Calculated properties

| crystal | space group | case | functional | remark | result | experiment |
|---|---|---|---|---|---|---|
| Pd6CuAl | P4/mmm | - | DFT-r2SCAN | - | plasma frequency 5.80 eV; rms band velocity at the Fermi level 4.47 ×10⁵ m/s; ρλ 7.87 ×10⁻¹⁶ Ω m²; minimum plasma frequency 5.78 eV; largest principal value of ω_p 5.81 eV; resistivity scaling figure of merit ρλ for the best axis 7.83 ×10⁻¹⁶ Ω m² | - |
| Cu2MgGeTe4 | I-42m | free holes | r²SCAN + SOC | The undoped crystal's own electrons and holes change the coefficient by 10 μV/K or more up to 10¹⁸ per cm³ at 300 K, up to 10¹⁹ at 600 K and up to 10²⁰ at 900 K, and the second set's often at heavier doping and lower temperature too. Those values hang on the gap, and on giving electrons and holes the same relaxation time. r2SCAN usually makes a gap too narrow. HSE06 gives these bands a gap of 0.71 eV | absolute Seebeck coefficient S(T = 300 K) at doping level N = 1e+18 cm⁻³ 411 μV K⁻¹; absolute Seebeck coefficient S(T = 300 K) at doping level N = 1e+19 cm⁻³ 248 μV K⁻¹; absolute Seebeck coefficient S(T = 300 K) at doping level N = 1e+20 cm⁻³ 93 μV K⁻¹; absolute Seebeck coefficient S(T = 300 K) at doping level N = 1e+21 cm⁻³ 34 μV K⁻¹ | - |
| Bi2Se3 | P21/m | - | r²SCAN+rVV10 | - | effective mass of electrons along the crystallographic b axis 0.13 m0; conduction-band effective mass 2° off the bc-plane normal 0.21 m0; conduction-band effective mass at 2° from the c axis 0.34 m0 | Bi2Se3 (R-3m): electron mass 0.124 m_e (in the basal plane, conduction band at Gamma) |
| CsRbAl2F8 | R-3 | - | DFT-HSE06 | - | computed direct band gap 9.12 eV; computed band gap with SOC 8.96 eV | - |
| a-Ga2O3 | - | P_Ga defect, ⟨…⟩ over sites | DFT-HSE06 | this method failed its lab check; a learned potential made the glass | (0/2+) CTL above the VBM 3.50 eV; (0/2+) CTL below the CBM 0.25 eV | - |
| TiMoSi3C5 | P3m1 | - | SevenNet-0 (machine-learned potential) | - | minimum optical phonon frequency ω_min at the Γ point (imaginary modes negative) 63.98 1/cm | - |
| NbCu2(10-10) | P6/mmm | - | DFT-r2SCAN | - | E_vac − E_F 5.14 eV | - |
| MgZr2N3 | Cmmm | - | DFT-r2SCAN | - | bulk modulus K 234 GPa | - |
| Sr3Au2P4 | C2/m | - | DFT-HSE06 | - | computed band gap 0.00 eV | - |
| GeSe(001) [Pnma] covered by BaTe(100) [Fm-3m] | - | - | r²SCAN+rVV10 with HSE06 band edges | - | band offset VBM(BaTe) − VBM(GeSe) -0.214 eV; band offset CBM(BaTe) − CBM(GeSe) 0.498 eV | - |
| P4/mbm V3B2(100) on R3m InGaZnO4(11-20) | - | - | r²SCAN+rVV10 | - | smallest cross-interface atomic separation 1.91 angstrom; interface dipole Δ -0.493 eV | - |
| NiCuAs2 | P-3m1 | - | PET-OMat-S (machine-learned potential) | - | minimum optical phonon frequency ω_min at the Γ point (imaginary modes negative) 99.79 1/cm | - |
| Sr3FeTa2O9 | C2/m | - | r²SCAN+U | - | VB1–VB2 splitting in the spin channel of the VBM 1.30 eV | - |
| MgO(100) [Fm-3m] deposited on Ba2ZrO4(001) [I4/mmm] | - | - | r²SCAN+rVV10 | - | work of separation W_sep 0.810 J/m2; smallest cross-interface atomic separation 2.15 angstrom; interface dipole Δ 1.67 eV | - |
| BaMgPF | P4/nmm | free holes | r²SCAN + SOC | - | absolute Seebeck coefficient S(T = 600 K) at doping level N = 1e+18 cm⁻³ 736 μV K⁻¹; absolute Seebeck coefficient S(T = 600 K) at doping level N = 1e+19 cm⁻³ 538 μV K⁻¹; absolute Seebeck coefficient S(T = 600 K) at doping level N = 1e+20 cm⁻³ 341 μV K⁻¹; absolute Seebeck coefficient S(T = 600 K) at doping level N = 1e+21 cm⁻³ 160 μV K⁻¹ | - |
| Co3Ag2Cu2 | C2/m | - | EAM (force field) | - | bulk modulus K 130 GPa | - |
| Mn2AuN | P21/m | - | DFT-r2SCAN | - | d ln M/d ln V 0.53; incompressibility K 127 GPa | - |
| IrSbP | P2_1/c | N_P defect, at the allowed chemical potentials that minimize its formation energy | r²SCAN with HSE06 band edges | - | formation energy for E_F in the middle of the band gap 2.96 eV | - |
| AgAuSb4 | P2_1/c | - | r²SCAN+rVV10 | - | width of the hyperbolic frequency range 0.00 eV; interband ε_2 averaged over 800–2500 nm 41 | - |
| Ba2IrGa7 | P-4m2 | - | DFT-r2SCAN | - | Ga 4p electron count per atom (filled states) 2.3; centre of gravity of the occupied Ga 4p states with respect to the Fermi energy -3.28 eV | - |
| CuSbSe2 | Pm | - | r²SCAN+rVV10 | - | Cu–Se nearest-neighbor distance 2.34 angstrom; Sb–Se nearest-neighbor distance 2.54 angstrom | - |
| IrSbTe | P2_13 | free holes | r²SCAN + SOC | The undoped crystal's own electrons and holes change the coefficient by 10 μV/K or more up to 10¹⁸ per cm³ at 900 K, and the second set's often at heavier doping and lower temperature too. Those values hang on the gap, and on giving electrons and holes the same relaxation time. r2SCAN usually makes a gap too narrow. HSE06 gives these bands a gap of 1.22 eV | absolute Seebeck coefficient S(T = 300 K) at doping level N = 1e+18 cm⁻³ 559 μV K⁻¹; absolute Seebeck coefficient S(T = 300 K) at doping level N = 1e+19 cm⁻³ 364 μV K⁻¹; absolute Seebeck coefficient S(T = 300 K) at doping level N = 1e+20 cm⁻³ 190 μV K⁻¹; absolute Seebeck coefficient S(T = 300 K) at doping level N = 1e+21 cm⁻³ 69 μV K⁻¹ | - |
| WMoSe4 | Cmm2 | - | r²SCAN + SOC | The undoped crystal's own electrons and holes change the coefficient by 10 μV/K or more up to 10¹⁸ per cm³ at 900 K, and the second set's often at heavier doping and lower temperature too. Those values hang on the gap, and on giving electrons and holes the same relaxation time. r2SCAN usually makes a gap too narrow. HSE06 gives these bands a gap of 1.43 eV | intrinsic Seebeck coefficient at 600 K with DOS scattering 280 μV K⁻¹; intrinsic Seebeck coefficient at 900 K with DOS scattering 241 μV K⁻¹ | - |
| Na2Er2HfS6 | C2/m | - | DFT-r2SCAN | - | electron density-of-states effective mass 1.5 m0; 300 K effective density of conduction-band states N_C 4.6e+19 cm⁻³; energy offset of the second conduction band from the first 0.28 eV; m_h* 0.80 m0; hole density-of-states effective mass 1.6 m0; effective density of states in the valence band at 300 K 5.1e+19 cm⁻³ | - |